* LaYTe3 in Cmcm, substitutional Mg impurity at the Y site: r2SCAN+rVV10 with HSE06 band edges E(0/-1) - E_VBM 0.02 eV, E_CBM - E(0/-1) 0.55 eV
* MgLaCuGa in F-43m: HSE06 computed band gap Eg 0.00 eV
* Cr2Pt9Au in P4/mmm: r2SCAN NN Cr–Pt separation 2.71 Å, Pt–Pt nearest-neighbor distance 2.74 Å, NN Pt–Au separation 2.78 Å
* Rb2PtAs in Cmcm: r2SCAN+rVV10 net spin moment 0.13 μB per atom
* Sn2GeSe3 in P3m1, +0.8% biaxial strain in the (11-20) plane: r2SCAN lowest zone-center optical phonon frequency (negative if imaginary) 42.89 cm-1
* SnSb2Te4 in R-3m, at 6 GPa: r2SCAN+rVV10 computed band gap Eg 0.00 eV
* orthorhombic AuSn4 (010) on top of cubic CaS (100): r2SCAN+rVV10 with HSE06 band edges (remark: this method failed a lab check: a barrier's change between two metals on one substrate) n-type Schottky barrier height 1.20 eV, p-type Schottky barrier height 2.20 eV
* Sc2CoGeSi in C2/m: r2SCAN ρλ product along the least favorable axis 51.1 ×10⁻¹⁶ Ω m²
* PdCl4 in I4_1md: PBEsol E_form -0.33 eV atom⁻¹
* Mg2NiIn8 in P4/mmm: r2SCAN plasma frequency 6.73 eV, r.m.s. Fermi speed 9.73 ×10⁵ m/s, product of electrical resistivity ρ and carrier mean free path λ 11.4 ×10⁻¹⁶ Ω m², plasma frequency along the direction where it is lowest 6.05 eV, maximum Drude plasma frequency 7.05 eV, electrical resistivity times electron mean free path (ρ·λ) for transport along the best axis 10.7 ×10⁻¹⁶ Ω m²
* La4Cu4O4SeS3 in P4mm: r2SCAN lanthanum phonon band centre 137 cm-1, copper phonon band centre 90 cm-1, oxygen phonon band centre 383 cm-1, selenium phonon band centre 138 cm-1, sulfur phonon band centre 216 cm-1
* Ba6La2Al4O15 in P2/c: r2SCAN energy above hull (E_hull) 0.0 meV per atom, cohesion energy 6.12 eV atom⁻¹, density ρ 5.37 g/cm3